First-principles data

Within PBEsol+D3(BJ), BaAgI2Br (space group C2) is found to have a unit-cell volume of 703.4 Å³ and a number of formula units Z of 4.

Within rev-vdW-DF2, 2H-SnS2 (space group P-3m1) is found to have a unit-cell volume of 69.02 Å³ and a number of atoms in the cell of 3.

Within LDA, GaNO₄ (space group P3₁21, no. 152) is found to have a unit-cell volume (18 atoms) of 172.9 Å³.

Within r2SCAN, In₂B (space group P6/mmm, no. 191) is found to have a unit-cell volume of 115.7 Å³ and a number of atoms in the cell of 6.

ZnAg₂F₄ (space group I4̄, no. 82) was studied in HSE06, where its unit-cell volume (14 atoms) equals 300.8 Å³.

base-centered orthorhombic (BCO) TiNi was studied in HSE06, where its unit-cell volume equals 107.4 Å³ and its number of formula units Z equals 4.

HgAg₂Br₂I₂ (space group P1, no. 1) was studied in HSE06, where its unit-cell volume equals 256.8 Å³ and its number of formula units Z equals 1.

Within PBEsol, chalcopyrite CdGeAs₂ is found to have a unit-cell volume of 399.8 Å³ and a number of formula units Z of 4.

Within r2SCAN, Sn₄Cu₄Pt₃NiSc₄ (space group P4̄3m, no. 215) is found to have a unit-cell volume of 266.6 Å³, a number of formula units Z of 1 and a volume per atom of 16.66 Å³.

InTe (space group P6₃/mmc, no. 194) was studied in PBE+D3(BJ), where its unit-cell volume equals 280.0 Å³, its number of formula units Z equals 4 and its volume per atom equals 35.00 Å³.

NiZrSi (space group P6₃mc, no. 186) was studied in PBEsol, where its unit-cell volume equals 89.53 Å³ and its number of atoms in the cell equals 6.

Al₂CuNiRu (space group I4mm, no. 107) was studied in SevenNet-l3i5 (machine-learned potential), where its unit-cell volume equals 126.3 Å³ and its number of formula units Z equals 2.

Within PBEsol, PbCdS₂ (space group Pmmn, no. 59) is found to have a unit-cell volume (Z = 2) of 181.9 Å³.

CaAg2 (space group P63/mmc) was studied in r2SCAN, where its unit-cell volume (12 atoms) equals 264.1 Å³.

Within r2SCAN, SrAl2O4 (space group P21) is found to have a unit-cell volume (28 atoms) of 383.3 Å³.

Within r2SCAN+rVV10, 3R-WS2 (space group R3m) is found to have a unit-cell volume (hexagonal axes) of 163.1 Å³ and a number of formula units Z of 3.

Within r2SCAN, WP (space group P6₃/mmc, no. 194) is found to have a unit-cell volume (Z = 2) of 70.57 Å³.

Within BLYP+D3(BJ), MgGe4O9 (space group C2) is found to have a unit-cell volume of 334.8 Å³ and a number of formula units Z of 2.

CuCaP (space group P6₃/mmc, no. 194) was studied in r2SCAN+rVV10, where its unit-cell volume equals 108.7 Å³ and its number of atoms in the cell equals 6.

ordered CuI₀.₅Br₀.₅ (space group I4̄2d, no. 122) was studied in r2SCAN, where its unit-cell volume equals 397.6 Å³ and its number of atoms in the cell equals 16.

Al₄SrBaGe₄ (space group Cmmm, no. 65) was studied in PET-MAD-S 1.6 (machine-learned potential) (remark: doubtful: it relaxed to a cell whose proportions differ from the given one's by over 8%), where its unit-cell volume (20 atoms) equals 459.5 Å³.

Within HSE06, Pt₅Os₄ (space group I4/mmm, no. 139) is found to have a unit-cell volume of 261.9 Å³, a number of formula units Z of 2 and a volume per atom of 14.55 Å³.

GaVSe4 (space group Pnc2) was studied in r2SCAN, where its unit-cell volume (12 atoms) equals 251.4 Å³.

Sc6Sn2O (space group Fm-3m) was studied in r2SCAN, where its unit-cell volume equals 718.6 Å³ and its number of formula units Z equals 4.

Within PBE, Zn₃MgTe₄ (space group I4̄2m, no. 121) is found to have a unit-cell volume of 496.8 Å³ and a number of formula units Z of 2.

ReFePt2 (space group Pmmm) was studied in PBE (remark: not the ground state), where its unit-cell volume (4 atoms) equals 57.92 Å³ and its volume per atom equals 14.48 Å³.

Within PBE, Ba3HfZr2O9 (space group P4/mmm) is found to have a unit-cell volume of 224.9 Å³, a number of formula units Z of 1 and a volume per atom of 14.99 Å³.

Within BEEF-vdW, Pb3CdTe4 (space group Pmmm) is found to have a unit-cell volume (Z = 1) of 279.1 Å³ and a volume per atom of 34.89 Å³.

ordered Ge₀.₇Si₀.₃ (space group R3m, no. 160) was studied in BEEF-vdW, where its unit-cell volume (hexagonal axes, 30 atoms) equals 687.2 Å³.

In₂B₅N₆P (space group R3m, no. 160) was studied in HSE06, where its unit-cell volume (hexagonal axes) equals 384.4 Å³, its number of formula units Z equals 3 and its volume per atom equals 9.153 Å³.

NbMo₂TiC₂ (space group Pm, no. 6) was studied in r2SCAN+rVV10, where its unit-cell volume equals 77.08 Å³ and its number of formula units Z equals 1.

Within PBEsol, TiK₂Cl₅ (space group P4/mmm, no. 123) is found to have a unit-cell volume (8 atoms) of 225.2 Å³ and a volume per atom of 28.15 Å³.